Calculated properties

Lu1 Rh3 Sc4 in P4/mmm, no. 123 by a learned potential, which relaxed it where DFT didn't => V (MLIP-relaxed) 18.98 Å3/atom, energy of formation from structural optimisation using only a machine-learning force field -0.758 eV/atom, energy above the hull after geometry optimization with a machine-learning force field alone 50 meV per atom